Formula	Space group	Functional	Remark	Result
Al3AgMn2	P4/mmm, no. 123	r²SCAN	doubtful	unit cell volume (Z = 1) 85.95 Å³
Sb2AsClBr2	Pmn2_1, no. 31	MACE-MPA-0+D3(BJ) (machine-learned potential)	-	unit cell volume (Z = 2) 343.8 Å³; volume per atom 28.65 Å³
Zn2Ca3P4	C2/m, no. 12	r²SCAN	-	unit cell volume (18 atoms) 365.4 Å³
ordered CdTe0.25S1.75	R3, no. 146	r2SCAN+rVV10	-	unit cell volume (hexagonal axes) 799.9 Å³; number of atoms in the cell 36
PdK2Br5	P4/mcc, no. 124	r2SCAN+rVV10	-	unit cell volume 520.8 Å³; number of formula units Z 2
Mn3CoZn3O7	P6_3, no. 173	r²SCAN	-	unit cell volume 344.1 Å³; number of atoms in the cell 28
Y3Ca	P-6m2, no. 187	r²SCAN	-	unit cell volume (Z = 1) 141.2 Å³
CuPt4	I4/m	r²SCAN	-	unit cell volume 146.3 Å³; number of formula units Z 2
CdHgSe2	C2/c, no. 15	r2SCAN+rVV10	-	unit cell volume 416.6 Å³; number of formula units Z 4
Zn2HgSe3	Immm, no. 71	GGA-PBEsol	-	unit cell volume 239.9 Å³; number of atoms in the cell 12
V3Mn2O8	C2/m, no. 12	r2SCAN+U	-	unit cell volume (Z = 2) 285.5 Å³
CH4N2Se	Pnma	r2SCAN+D3(BJ)	-	unit cell volume 373.1 Å³; number of atoms in the cell 32
W2BeMgN4	R3m, no. 160	B3LYP	-	unit cell volume (hexagonal axes, 24 atoms) 227.8 Å³
Ca4HfN4	P-1	r²SCAN	-	unit cell volume 301.9 Å³; number of atoms in the cell 18
ZnCdMg14O16	P4/mmm, no. 123	r²SCAN	-	unit cell volume 307.8 Å³; number of formula units Z 1
Bi3Zn4Ba2P	C222, no. 21	HSEsol	-	unit cell volume 510.5 Å³; number of atoms in the cell 20
Mn3SrO4	P2/m, no. 10	HSE	-	unit cell volume (8 atoms) 98.88 Å³; volume per atom 12.36 Å³
rock salt silver monobromide	Fm-3m, no. 225	PW91	-	unit cell volume (Z = 4) 199.8 Å³
Ni5Pt4Cu	C2/m	r²SCAN	-	unit cell volume (20 atoms) 255.0 Å³
ordered K1.5Rb1.5H2Cl	C2, no. 5	vdW-DF2	-	unit cell volume 691.6 Å³; number of atoms in the cell 24; volume per atom 28.82 Å³
Pb6S3Se2Te	P3m1	MACE-MPA-0 (machine-learned potential)	-	unit cell volume 442.0 Å³; number of formula units Z 1
K2Zn2PAs	P-6m2	vdW-DF3-opt1	-	unit cell volume 146.3 Å³; number of atoms in the cell 6
AlN	Fm-3m	PET-OMAD-S (machine-learned potential)	-	unit cell volume (8 atoms) 66.28 Å³
SbSBr (antimony sulfide bromide)	P3m1, no. 156	MACE-MPA-0+D3(BJ) (machine-learned potential)	-	unit cell volume (3 atoms) 84.95 Å³
CuTe (cupric telluride)	P4/nmm, no. 129	r2SCAN+D4	-	unit cell volume (Z = 2) 91.08 Å³
Nb2S5	C2, no. 5	r²SCAN	doubtful: it relaxed to a cell whose proportions differ from the given one's by over 8%	unit cell volume (Z = 2) 349.5 Å³
L12 InPt3	Pm-3m, no. 221	rSCAN	-	unit cell volume (Z = 1) 64.86 Å³
Ru7Ta	P-6m2, no. 187	r²SCAN	-	unit cell volume (8 atoms) 112.1 Å³
CeB4 (cerium tetraboride)	P4/mbm, no. 127	revTPSS	-	unit cell volume (Z = 4) 206.0 Å³
Ba2LaAg2	P4/mmm	r²SCAN	-	unit cell volume (Z = 1) 196.9 Å³
Al2PdAg	Fm-3m, no. 225	SevenNet-l3i5 (machine-learned potential)	-	unit cell volume 245.0 Å³; number of atoms in the cell 16
TaMgN2	P4/mmm, no. 123	r²SCAN	-	unit cell volume (4 atoms) 40.65 Å³